Calculated properties

Compound & Space group & System & Theory & Remark & Result & observed \\
\hline
CoHf2Si2 & C2/m, no. 12 & - & r2SCAN & metallic, and in good metals electrons carry most of the heat & bulk over shear modulus 1.55; longitudinal sound speed 5.63 km/s; transverse sound speed 3.32 km/s; mean sound speed 3.68 km/s; Debye temperature 440 K; minimum lattice thermal conductivity 1.1 W/(m K) & - \\
ordered CaAl0.5Ga0.5N & I-4m2, no. 119 & - & PET-MAD-S 1.6 (machine-learned potential) & - & bulk modulus 81 GPa & - \\
Ir7Mo & P-6m2, no. 187 & - & PET-OMat-S (machine-learned potential) & without LO-TO splitting & top optical phonon 204 cm-1 & - \\
TaLaGe3 & P63/mmc, no. 194 & - & r2SCAN & - & states at the Fermi level 0.47 per eV per atom & - \\
CuPtRhTi & Pmmm, no. 47 & - & r2SCAN & - & interband ε2 (3 eV) 23; interband ε2 (5 eV) 6.7 & - \\
In3GaAl6As6Sb4 & C2 & +1% uniaxial strain along [100] & r2SCAN & - & hole mass (harmonic mean over directions) 0.177 m_e; energy relative to the unstrained cell 0.543 meV/atom; uniaxial stress, positive in tension 0.649 GPa & - \\
B4P4H16F4 & Cm, no. 8 & - & HSE06 & - & computed band gap 6.91 eV & - \\
Zr2TaSe4Te2 & P3m1, no. 156 & - & SCAN+rVV10 & - & volume 27.0 Å³/atom & - \\
SnPb2SrTe4 & P4/mmm, no. 123 & - & HSE06 & - & lowest optical phonon at the zone centre (negative if imaginary) -47.92 cm⁻¹ & - \\
ZrU3Rb3S8 & R-3m, no. 166 & - & r2SCAN+rVV10 & - & sizes of spin moments (with spin-orbit coupling, U) 2.26 μB; sizes of spin moments (with spin-orbit coupling, Zr) 0.26 μB; net spin moment (with spin-orbit coupling) 8.64 μB per formula unit & - \\
Sn3SrSe4 & Pm, no. 6 & electrons & HSE06 with spin–orbit coupling & - & Seebeck coefficient at 600 K (doping 1e+18 per cm³) -545 μV/K; Seebeck coefficient at 600 K (doping 1e+19 per cm³) -351 μV/K; Seebeck coefficient at 600 K (doping 1e+20 per cm³) -172 μV/K; Seebeck coefficient at 600 K (doping 1e+21 per cm³) -58 μV/K & - \\
In3Pt2Sc3 & P-62m, no. 189 & - & r2SCAN & - & states at the Fermi level 0.56 per eV per atom & - \\
CaRuF6 & R-3 & - & r2SCAN & - & hole mass (in the ab plane) 16 m_e; hole mass (along c) 11 m_e & - \\
Lu3AgO6 & P-1 & - & SevenNet-l3i5 (machine-learned potential) & - & lowest optical phonon at the zone centre (negative if imaginary) 87.23 cm⁻¹ & - \\
GaPt & P213, no. 198 & electrons & r2SCAN with spin–orbit coupling & The undoped crystal's own electrons and holes change the coefficient by 10 μV/K or more up to 10²¹ per cm³ at 300 K, up to 10²¹ at 600 K and up to 10²¹ at 900 K, and the second set's often at heavier doping and lower temperature too. Those values, of which some even have their sign reversed, hang on the overlap, and on giving electrons and holes the same relaxation time. HSE06 gives these bands no gap & Seebeck coefficient at 900 K (doping 1e+18 per cm³) 36 μV/K; Seebeck coefficient at 900 K (doping 1e+19 per cm³) 36 μV/K; Seebeck coefficient at 900 K (doping 1e+20 per cm³) 35 μV/K; Seebeck coefficient at 900 K (doping 1e+21 per cm³) 22 μV/K & - \\
ZrIr2 on α-Ga2O3(0001) & - & - & r2SCAN with HSE06 band edges & this method failed its lab check & electron barrier 0.33 eV; hole barrier 4.30 eV & - \\
Y5Si3(0001)/MnPd(110) interface & - & - & r2SCAN+rVV10 & - & work of separation 2.79 J/m²; shortest distance across 2.43 Å; contact potential -0.72 eV & - \\
TlLiO & C2/m, no. 12 & - & rVV10 & - & energy of formation -1.27 eV/atom & - \\
Al13Au9La4 & P-6m2, no. 187 & - & r2SCAN & - & elastic constant (C11) 163 GPa; elastic constant (C12) 84.6 GPa; elastic constant (C13) 77.0 GPa; elastic constant (C33) 169 GPa; elastic constant (C44) 57.8 GPa & - \\
Cd3SeS2 & Cmc21, no. 36 & - & Stillinger-Weber (force field) & - & volume 25.8 Å³/atom & - \\
GaCu2La2 & Cmmm, no. 65 & - & r2SCAN & - & mean Bader basin volume (La) 23.3 Å³; mean Bader basin volume (Cu) 19.6 Å³; mean Bader basin volume (Ga) 27.4 Å³ & - \\
Pd6Ni2Cr & C2/m, no. 12 & - & r2SCAN with spin–orbit coupling & - & spin magnetisation 0.06 T & - \\
Ta (elemental tantalum) & P63/mmc, no. 194 & (11-20) surface & r2SCAN & - & work function 3.57 eV & Ta (bcc (A2), Im-3m): work function 4.3 eV (photoemission) \\
In3Cu12Fe & P4/mmm, no. 123 & uniaxially strained by +4.5% along [100] & SevenNet-l3i5 (machine-learned potential) & - & volume 13.9 Å³/atom & - \\
Zr3NiPt2ZnAl2 & Amm2 & (131) surface, ending in NiAl over Zr and, on the other side, ending in 2 Pt over 2 Zr & r2SCAN & - & mean surface energy 1.80 J/m²; mean tensile surface stress averaged over directions 1.7 N/m & - \\
TiNb4In & Cmmm & - & r2SCAN & - & net moment 0.00 μB/atom & - \\
Au4Ca2Sr & Immm, no. 71 & - & r2SCAN & - & elastic constant (C44) 23.0 GPa; elastic constant (C55) 15.8 GPa; elastic constant (C66) 31.1 GPa & - \\
ordered Pt2Ge0.5Si0.5 & P4mm, no. 99 & - & HSE06 & - & density of states within about 0.2 eV of the Fermi level 0.178 states/eV per atom & - \\
TaTl2Cl4F2 & C2/m, no. 12 & - & r2SCAN+rVV10 & - & nearest neighbours (Ta–F) 1.90 Å; nearest neighbours (Ta–Cl) 2.45 Å; nearest neighbours (Tl–F) 3.22 Å & - \\
Al4Ru5Nb & P4/mmm, no. 123 & - & HSE06 & - & density of states within about 0.2 eV of the Fermi level 0.417 states/eV per atom & - \\
Al2Bi3Lu3N & Fmm2, no. 42 & - & PET-MAD-S 1.6 (machine-learned potential) & - & lowest optical phonon at the zone centre (negative if imaginary) -44.86 cm⁻¹ & - \\
ordered CsBr0.6I0.4 & C2/m, no. 12 & Cl_I, 1 of 6 replaced & DD-r2SCANH & - & computed widest gap near the Fermi level 6.720 eV; computed gap between filled and empty levels 6.720 eV & - \\